First-principles data

- amorphous Zr41Ca27Hf23Cu9: r2SCAN (remark: a learned potential made the glass; the alloy has partly unmixed) harmonic cV at 500 K 0.259 J/g·K, harmonic cV at 600 K 0.260 J/g·K
- melt-quenched amorphous SiO2–CaO–ZrO2 (62 mol% SiO2, 29 mol% CaO, 9 mol% ZrO2): r2SCAN+rVV10 (remark: a learned potential made the glass) harmonic cV at 100 K 0.267 J/g·K, harmonic cV at 150 K 0.410 J/g·K, harmonic cV at 200 K 0.522 J/g·K, harmonic cV at 250 K 0.612 J/g·K, harmonic cV at room temperature 0.685 J/g·K, harmonic cV at 400 K 0.791 J/g·K
- melt-quenched amorphous Hf0.54Mg0.38Sr0.08O1.41N0.09: r2SCAN+rVV10 (remark: a learned potential made the glass) harmonic cV at 100 K 0.141 J/g·K, harmonic cV at 150 K 0.215 J/g·K, harmonic cV at 200 K 0.273 J/g·K, harmonic cV at 250 K 0.316 J/g·K, harmonic cV at room temperature 0.348 J/g·K, harmonic cV at 400 K 0.387 J/g·K
- melt-quenched amorphous SnO2–Al2O3 (87.6 mol% SnO2, 12.4 mol% Al2O3): r2SCAN+rVV10 (remark: a learned potential made the glass) harmonic cV at 100 K 0.158 J/g·K, harmonic cV at 150 K 0.245 J/g·K, harmonic cV at 200 K 0.315 J/g·K, harmonic cV at 250 K 0.369 J/g·K, harmonic cV at room temperature 0.409 J/g·K, harmonic cV at 400 K 0.462 J/g·K